Computed values

With r2SCAN, we obtain for NaZnP (Pnma) an enthalpy of formation of -0.53 eV atom⁻¹.

With r2SCAN, we obtain for Nb$_{4}$Co$_{17}$Be$_{8}$Si$_{11}$ (niobium cobalt beryllium silicide) (R3m) a net spin moment of 0.00 μB/atom.

Calculations on bismuth selenide bromide (Pnma) with r²SCAN+D4 yield an enthalpy of formation of -0.63 eV atom⁻¹.

Calculations on intermetallic CaZn (Pm$\bar{3}$m) with PBEsol, quasi-harmonic to first order yield an average linear thermal expansion coefficient at 300 K (PBEsol) of 21.6 ppm/K, an average Grüneisen parameter at 300 K (PBEsol) of 1.37 and an isochoric thermal pressure coefficient at 300 K calculated with the PBEsol functional of 2.35 MPa/K.

Calculations on chalcopyrite ZnSiP2 (I-42d) with r²SCANh yield a theoretical smallest direct band-gap energy E$_{g}$,dir of 2.04 eV, a D$_{calc}$ of 3.42 g/cc and an energy above the convex hull of competing phases of -160 meV per atom. Experimentally, it has a smallest direct gap of 3.03 eV (80 K, thermoreflection) and a density of 3.39 g/cm³ (X-ray).

With LDA, we obtain for antifluorite disodium selenide (Fm$\bar{3}$m) (ε_[001] = -3%, uniaxial) a theoretical bandgap of 2.04 eV.

Calculations on Ga$_{3}$Nb$_{3}$Si$_{2}$O$_{13}$ (P$\bar{6}$2m) with r²SCAN with independent particles and HSE06's gap yield a high-frequency dielectric constant ε$_{∞}$ in the independent-particle approximation of 5.24, a theoretical maximum solar cell efficiency for a film 500 nm thick of 10.8 % and an absorption coefficient at 589 nm of 0.00 per μm.

With HSE06, we obtain for LiUSiO$_{5}$ (Cc) an enthalpy of formation of -3.12 eV atom⁻¹.

With r²SCAN+rVV10, we obtain for CdMnSe2 (Pna21) a D$_{calc}$ of 5.11 g/cc, an energy above the convex hull of competing phases of 12 meV per atom and a cohesive energy E$_{c}$ of 3.36 eV atom⁻¹.

With PBEsol, we obtain for Ti2AlN (P63/mmc) (at 15 GPa) a (V − V$_{0}$)/V$_{0}$ of -7.426 %.

With r2SCAN, we obtain for Eu$_{2}$H$_{3}$I (P$\bar{3}$m1) a Wulff shape elongation of 1.02, a flatness of the Wulff construction of 1, a ⟨γ⟩_Wulff of 0.41 J m⁻², a formation energy ΔE$_{f}$ for a 5 nm crystallite of -0.938 eV atom⁻¹ and a contribution of {0001} to the surface area of the equilibrium crystal shape (ECS) of 15 %.

Calculations on ScZrCu2 (P4/mmm) with r2SCAN yield a net spin moment of 0.00 μB/atom.

Calculations on CaCN2 (R-3m) (-0.8% biaxial strain in the (0001) plane) with PBEsol yield a theoretical bandgap of 3.59 eV.

With r2SCAN, we obtain for Zr$_{2}$PdH$_{2}$ (zirconium palladium hydride) (I4/mmm) a lowest principal resistivity ρ$_{min}$ at 300 K (phonon scattering only) of 50.57 μΩ cm.

With r2SCAN, we obtain for AlBN2 (R-3m) an electron density-of-states effective mass of 1.937 m_0, a minimum directional electron effective mass of 0.575 m_0, a m*$_{e}$ along the heaviest axis of 0.819 m_0, a smallest direct gap between the first and second conduction bands near the band edge of 4.09 eV, a hole density-of-states effective mass of 3.246 m_0 and an effective hole mass m$_{h}$* along the direction of smallest mass of 1.097 m_0.

Calculations on K5Ti3O6F5 (P21/m) with a symmetry test for polarity (on r²SCAN+rVV10's structure) yield an intrinsic coercive field of 0.0 MV/cm.